## LiMg2RuH7 [P63/mmc, hexagonal], Li vacancy
DD-RSH-CAM results
ε(3+/-) − E_v: 2.74 eV
E_c − ε(3+/-): 3.31 eV

## Ga2BiSb [I-42d, tetragonal]
r²SCAN+rVV10 results
average volume per atom: 30 Å^3/atom

## CaCoIn6 [P4/mmm]
r2SCAN results
magnitude of the Co quadrupole coupling constant: 16.5 MHz
highest zero-field quadrupole resonance frequency of the Co nuclei: 3.53 MHz

## SrN6 (001) on a SnSe (010) (Cmcm) substrate
r²SCAN+rVV10 with HSE06 band edges results
hole barrier from SrN6 into SnSe: -3.71 eV
electron barrier from SnSe into SrN6: 0.711 eV

## GaTeCl [Pnnm], Ga vacancy
r²SCAN+rVV10 with HSE06 band edges results
remark: further charges may be stable
emission FWHM at 300 K for electron capture in charge state 0: 0.30 eV

## Cu2HgSiSeTe3 [Cm, monoclinic]
r²SCAN+rVV10 results
remark: doubtful: it includes the strain energy of another functional's geometry
formation enthalpy: -0.2 eV/atom

## Ce4Pa3UN8 [R-3m, rhombohedral]
r2SCAN results
electron occupation of the 2p subshell per nitrogen atom: 3.8
occupied N 2p band center relative to the Fermi level: -3.82 eV

## K4CdP2 [R-3m]
r²SCAN+rVV10 results
G: 8.8 GPa
tensile modulus: 22.9 GPa
Poisson ratio: 0.30
ρ_calc: 2.22 g/cm3
hydrostatic bulk modulus: 18.6 GPa
universal elastic anisotropy (A_U): 1.2